Within DFT (r2SCAN), LaPt2SbAs [P4/nmm] is found to have an absorptive part of the interband relative permittivity at 0.5 eV of 48, an absorptive part of the interband relative permittivity at 0.75 eV of 38, an absorptive part of the interband relative permittivity at 1 eV of 32, an absorptive part of the interband relative permittivity at 1.25 eV of 22, an absorptive part of the interband relative permittivity at 1.5 eV of 15 and an absorptive part of the interband relative permittivity at 2 eV of 15.
Within DFT (r2SCAN), Ir3In2Sn2 [C2/m] is found to have an absorptive part of the interband relative permittivity at 3 eV of 11 and an absorptive part of the interband relative permittivity at 5 eV of 9.7.
Within DFT (r2SCAN), La2Pt4InSi3 [P-4m2] is found to have an absorptive part of the interband relative permittivity at 3 eV of 8.0 and an absorptive part of the interband relative permittivity at 5 eV of 8.1.
Within DFT (r2SCAN), Zr3Ru4Zn [R-3m] is found to have an absorptive part of the interband relative permittivity at 0.5 eV of 74, an absorptive part of the interband relative permittivity at 0.75 eV of 54, an absorptive part of the interband relative permittivity at 1 eV of 25, an absorptive part of the interband relative permittivity at 1.25 eV of 23, an absorptive part of the interband relative permittivity at 1.5 eV of 19 and an absorptive part of the interband relative permittivity at 2 eV of 20.
Within DFT (r2SCAN), La3Ir7Cu2 [R-3m] is found to have an absorptive part of the interband relative permittivity at 0.5 eV of 72, an absorptive part of the interband relative permittivity at 0.75 eV of 70, an absorptive part of the interband relative permittivity at 1 eV of 59, an absorptive part of the interband relative permittivity at 1.25 eV of 51, an absorptive part of the interband relative permittivity at 1.5 eV of 45 and an absorptive part of the interband relative permittivity at 2 eV of 27.
TiMoAs [P-62m] was studied in DFT (r2SCAN), where its absorptive part of the interband relative permittivity at 3 eV equals 24 and its absorptive part of the interband relative permittivity at 5 eV equals 8.4.
Within DFT (r2SCAN), Sr3Ir2Ge4 [C2/m] is found to have an absorptive part of the interband relative permittivity at 3 eV of 9.8 and an absorptive part of the interband relative permittivity at 5 eV of 6.7.
Sr2RhAu [Amm2] was studied in DFT (r2SCAN), where its absorptive part of the interband relative permittivity at 0.5 eV equals 40, its absorptive part of the interband relative permittivity at 0.75 eV equals 36, its absorptive part of the interband relative permittivity at 1 eV equals 26, its absorptive part of the interband relative permittivity at 1.25 eV equals 20, its absorptive part of the interband relative permittivity at 1.5 eV equals 19 and its absorptive part of the interband relative permittivity at 2 eV equals 17.
Within DFT (r2SCAN), Ni7Si2Sb [I4/mmm] is found to have an absorptive part of the interband relative permittivity at 0.5 eV of 75, an absorptive part of the interband relative permittivity at 0.75 eV of 46, an absorptive part of the interband relative permittivity at 1 eV of 29, an absorptive part of the interband relative permittivity at 1.25 eV of 31, an absorptive part of the interband relative permittivity at 1.5 eV of 27 and an absorptive part of the interband relative permittivity at 2 eV of 18.
Within DFT (r2SCAN), YSc6Mg [P-6m2] is found to have an absorptive part of the interband relative permittivity at 3 eV of 8.7 and an absorptive part of the interband relative permittivity at 5 eV of 4.0.
Within DFT (r2SCAN), V3RuIr2 [P4/mmm] is found to have an absorptive part of the interband relative permittivity at 3 eV of 32 and an absorptive part of the interband relative permittivity at 5 eV of 11.
Within DFT (r2SCAN), Sc2GeTe [R3m] is found to have an absorptive part of the interband relative permittivity at 3 eV of 12 and an absorptive part of the interband relative permittivity at 5 eV of 8.3.
Cu3TiS4 [P-43m] was studied in DFT (r2SCAN), where its absorptive part of the interband relative permittivity at 3 eV equals 11 and its absorptive part of the interband relative permittivity at 5 eV equals 2.8.
Sr3YAl8 [R3m] was studied in DFT (r2SCAN), where its absorptive part of the interband relative permittivity at 3 eV equals 12 and its absorptive part of the interband relative permittivity at 5 eV equals 5.3.
SrEuTl2 [P4/mmm] was studied in DFT (r2SCAN), where its absorptive part of the interband relative permittivity at 0.5 eV equals 66, its absorptive part of the interband relative permittivity at 0.75 eV equals 39, its absorptive part of the interband relative permittivity at 1 eV equals 25, its absorptive part of the interband relative permittivity at 1.25 eV equals 20, its absorptive part of the interband relative permittivity at 1.5 eV equals 18 and its absorptive part of the interband relative permittivity at 2 eV equals 13.
La6Zn5Sb [Cmmm] was studied in DFT (r2SCAN), where its absorptive part of the interband relative permittivity at 0.5 eV equals 50, its absorptive part of the interband relative permittivity at 0.75 eV equals 35, its absorptive part of the interband relative permittivity at 1 eV equals 40, its absorptive part of the interband relative permittivity at 1.25 eV equals 39, its absorptive part of the interband relative permittivity at 1.5 eV equals 33 and its absorptive part of the interband relative permittivity at 2 eV equals 20.
VFeNiSi [F-43m] was studied in DFT (r2SCAN), where its absorptive part of the interband relative permittivity at 0.5 eV equals 48, its absorptive part of the interband relative permittivity at 0.75 eV equals 42, its absorptive part of the interband relative permittivity at 1 eV equals 26, its absorptive part of the interband relative permittivity at 1.25 eV equals 19, its absorptive part of the interband relative permittivity at 1.5 eV equals 18 and its absorptive part of the interband relative permittivity at 2 eV equals 19.
Y10Sn3As3 [P-62m] was studied in DFT (r2SCAN), where its absorptive part of the interband relative permittivity at 3 eV equals 13 and its absorptive part of the interband relative permittivity at 5 eV equals 9.6.
niobium monohydride (NbH) [Cccm] was studied in DFT (r2SCAN), where its absorptive part of the interband relative permittivity at 3 eV equals 16 and its absorptive part of the interband relative permittivity at 5 eV equals 9.9.
Within DFT (r2SCAN), SrAgAuIn [R3m] is found to have an absorptive part of the interband relative permittivity at 3 eV of 5.3 and an absorptive part of the interband relative permittivity at 5 eV of 4.0.
Within DFT (r2SCAN), PrMo6Se8 [R-3] is found to have an absorptive part of the interband relative permittivity at 3 eV of 13 and an absorptive part of the interband relative permittivity at 5 eV of 13.
Ba3Pd3Zn [Cmcm] was studied in DFT (r2SCAN), where its absorptive part of the interband relative permittivity at 3 eV equals 8.7 and its absorptive part of the interband relative permittivity at 5 eV equals 3.9.
Sc6Ge2Te3S [C2/m] was studied in DFT (r2SCAN), where its absorptive part of the interband relative permittivity at 3 eV equals 10 and its absorptive part of the interband relative permittivity at 5 eV equals 7.3.
Ca2Pd6Sn [P-3m1] was studied in DFT (r2SCAN), where its absorptive part of the interband relative permittivity at 3 eV equals 9.9 and its absorptive part of the interband relative permittivity at 5 eV equals 4.8.
Within DFT (r2SCAN), LaPtAuSn2 [P21/m] is found to have an absorptive part of the interband relative permittivity at 0.5 eV of 39, an absorptive part of the interband relative permittivity at 0.75 eV of 28, an absorptive part of the interband relative permittivity at 1 eV of 18, an absorptive part of the interband relative permittivity at 1.25 eV of 15, an absorptive part of the interband relative permittivity at 1.5 eV of 16 and an absorptive part of the interband relative permittivity at 2 eV of 17.
Sc5Pd4Al [P4/mmm] was studied in DFT (r2SCAN), where its absorptive part of the interband relative permittivity at 3 eV equals 6.2 and its absorptive part of the interband relative permittivity at 5 eV equals 13.
NiPt2Sn4 [R-3m] was studied in DFT (r2SCAN), where its absorptive part of the interband relative permittivity at 3 eV equals 15 and its absorptive part of the interband relative permittivity at 5 eV equals 8.2.
Nb5W2Mo5 [C2/m] was studied in DFT (r2SCAN), where its absorptive part of the interband relative permittivity at 3 eV equals 20 and its absorptive part of the interband relative permittivity at 5 eV equals 22.
Within DFT (r2SCAN), LaCu2Al4Si [P4/nmm] is found to have an absorptive part of the interband relative permittivity at 3 eV of 24 and an absorptive part of the interband relative permittivity at 5 eV of 7.5.
Within DFT (r2SCAN), Mg3Pt12Sb [P4/mmm] is found to have an absorptive part of the interband relative permittivity at 0.5 eV of 57, an absorptive part of the interband relative permittivity at 0.75 eV of 34, an absorptive part of the interband relative permittivity at 1 eV of 34, an absorptive part of the interband relative permittivity at 1.25 eV of 34, an absorptive part of the interband relative permittivity at 1.5 eV of 41 and an absorptive part of the interband relative permittivity at 2 eV of 31.
VCr2B6 [P6/mmm] was studied in DFT (r2SCAN), where its absorptive part of the interband relative permittivity at 0.5 eV equals 58, its absorptive part of the interband relative permittivity at 0.75 eV equals 59, its absorptive part of the interband relative permittivity at 1 eV equals 52, its absorptive part of the interband relative permittivity at 1.25 eV equals 31, its absorptive part of the interband relative permittivity at 1.5 eV equals 29 and its absorptive part of the interband relative permittivity at 2 eV equals 22.
Within DFT (r2SCAN), NiRuGaAl [F-43m] is found to have an absorptive part of the interband relative permittivity at 3 eV of 12 and an absorptive part of the interband relative permittivity at 5 eV of 6.4.